Calculated properties

Na (space group Im-3m)
functional: LDA
volume of the unit cell: 66.50 Å³
number of atoms in the cell: 2

cubic LuNi7O12 (space group No. 204)
functional: r²SCAN+U
volume of the unit cell: 369.2 Å³
number of atoms in the cell: 40

cubic HgTe (space group No. 216)
functional: PBEsol
volume of the unit cell (8 atoms): 276.8 Å³
volume per atom: 34.60 Å³

EuLaZn3In (space group P3m1)
functional: HSE06
unit cell volume: 154.8 Å³
number of formula units Z: 1

orthorhombic Hf6NbZr (space group No. 38)
functional: r²SCAN
unit cell volume (Z = 2): 350.2 Å³

orthorhombic B2GaMn2 (space group No. 65)
functional: r²SCAN
unit cell volume: 99.50 Å³
number of formula units Z: 2

orthorhombic Ba2Cu2O5Ra (space group No. 63)
functional: r²SCAN+U
cell volume (Z = 4): 693.2 Å³

CaCu5-type LaNi5
functional: LDA
volume of the unit cell: 79.74 Å³
number of atoms in the cell: 6

tetragonal SSe2Zn3 (space group No. 119)
functional: PBEsol
unit cell volume: 255.1 Å³
number of formula units Z: 2
volume per atom: 21.26 Å³

tetragonal PdSn2Y (space group No. 129)
functional: r²SCAN
unit cell volume (Z = 2): 185.0 Å³

rhombohedral In2MgSe4 (space group No. 166)
functional: HSE06+D3
cell volume V (hexagonal axes, Z = 3): 547.1 Å³

chalcopyrite MgSnAs2 (space group I-42d)
functional: r²SCAN+rVV10
unit-cell volume (Z = 4): 437.6 Å³

Pb3Hf2TiO9 (space group Pm)
functional: r²SCAN
remark: doubtful
conventional cell volume (15 atoms): 205.6 Å³

trigonal Al3As2InN2 (space group No. 156)
functional: HSE06
unit-cell volume: 138.8 Å³
number of formula units Z: 1

orthorhombic HfPtSi (space group No. 62)
functional: PET-MAD-S 1.6 (machine-learned potential)
cell volume (12 atoms): 192.0 Å³

elpasolite F6GaNaRb2
functional: r²SCAN
volume of the conventional unit cell: 588.4 Å³
number of formula units Z: 4

tetragonal Cu2V3 (space group No. 139)
functional: r²SCAN+SOC
unit cell volume: 125.4 Å³
number of atoms in the cell: 10

rhombohedral CHfNZr (space group No. 160)
functional: LDA
unit cell volume (hexagonal axes, Z = 3): 142.2 Å³

trigonal Ge2S5Sc2 (space group No. 164)
functional: LDA
unit-cell volume: 174.3 Å³
number of atoms in the cell: 9

monoclinic Cd3Cl8Rb2 (space group No. 12)
functional: r²SCAN+rVV10
unit cell volume: 782.9 Å³
number of formula units Z: 2

Cd5ZnTe3SSe2 (space group Cm)
functional: Stillinger-Weber (force field)
cell volume V: 702.2 Å³
number of atoms in the cell: 24

orthorhombic AlAu4GaY6 (space group No. 65)
functional: PET-OMat-S (machine-learned potential)
volume of the conventional unit cell: 560.1 Å³
number of formula units Z: 2

tetragonal ordered Ga0.125Al0.875As (space group No. 115)
functional: GFN1-xTB (tight binding)
unit cell volume: 351.4 Å³
number of atoms in the cell: 16

tetragonal Ca2FeNbO6 (space group No. 123)
functional: SevenNet-0 (machine-learned potential)
volume of the conventional unit cell (Z = 1): 127.1 Å³